First-principles data

crystal; symmetry; system; functional; remark; result
BaHg2; Imma; neutral missing Ba atom, periodic cell with 24 atoms; hybrid DFT (HSE06); -; density of states within about 0.4 eV of the Fermi level 0.678 states/eV per atom
AgO (argentic oxide); C2/c; -; DFT (r2SCAN); -; density of states within about 0.4 eV of the Fermi level 0.194 states/eV per atom
Ti2V3C4; C2/m; W-on-vanadium substitution (5-fold site), 1 of 9 replaced; DFT (r2SCAN); -; density of states within about 0.4 eV of the Fermi level 0.407 states/eV per atom
spinel Mg2VO4; -; Fe-on-vanadium substitution, 1 of 4 replaced; DFT-LDA; -; "density of states within about 0.4 eV of the Fermi level 0.343 states/eV per atom; spin polarisation near the Fermi level 52.33 %; net spin moment of the cell 6.797 μB; largest spin moment on one atom 3.911 μB"
TaMo3Ru10Co2; I4/mmm; -; DFT (PBEsol); -; "density of states within about 0.4 eV of the Fermi level 0.984 states/eV per atom; energy of mixing from Ta2Ru5Co and Mo2Ru5Co in the P4/mmm structure -4.202 meV/atom"
SrZn2Al6; P4/mmm; neutral missing Sr atom, periodic cell with 36 atoms; DFT (r2SCAN); -; density of states within about 0.4 eV of the Fermi level 0.393 states/eV per atom
Nb5Si; Cmmm; -; DFT (PBEsol); -; density of states within about 0.4 eV of the Fermi level 0.872 states/eV per atom
Sr2RuMnO6; P4/mbm; -; DFT (PBEsol); -; "density of states within about 0.4 eV of the Fermi level 0.430 states/eV per atom; spin polarisation near the Fermi level 23.57 %; largest spin moment on one atom 2.513 μB"
Ag3ZrSe4; Fmm2; -; hybrid DFT (HSE06); -; density of states within about 0.4 eV of the Fermi level 0.570 states/eV per atom
Sr3ZnN; R-3m; -; SG4; -; density of states within about 0.4 eV of the Fermi level 0.770 states/eV per atom
Mn3FeCo2Ni6; Pmm2; on the lattice of Mn3FePt2Ni6; DFT (PBEsol); -; "density of states within about 0.4 eV of the Fermi level 1.220 states/eV per atom; spin polarisation near the Fermi level -8.05 %; largest spin moment on one atom 3.201 μB"
WMoSi4C6; P3m1; Bi-on-Si substitution (site 1 of 4), 1 of 16 replaced; BEEF-vdW; -; density of states within about 0.4 eV of the Fermi level 0.342 states/eV per atom
LaCoAl; Pbcm; Ir substituting for Co, 1 in 8; hybrid DFT (HSE06); doubtful: it relaxed to a cell whose proportions differ from the given one's by over 8%; density of states within about 0.4 eV of the Fermi level 0.372 states/eV per atom
HfAgCu; P4/mmm; -; optPBE-vdW; -; density of states within about 0.4 eV of the Fermi level 0.512 states/eV per atom
Zr4RuN2; Cmcm; Hf-on-Zr substitution (next to 2 N and 2 Ru), 1 of 16 replaced; optB86b-vdW; -; density of states within about 0.4 eV of the Fermi level 0.510 states/eV per atom
Al3B5N5As3; P3m1; -; TPSS; -; density of states within about 0.4 eV of the Fermi level 0.077 states/eV per atom